Calculated properties

Compound, Space group, Method, r2SCAN+U coherence fraction κ_C/(κ_P + κ_C) at 300 K [%], Average frequency-normalised phonon broadening at 300 K at the r2SCAN+U level [%]
VO, Pmmn, Boltzmann equation in r2SCAN+U, 0.00, 0.5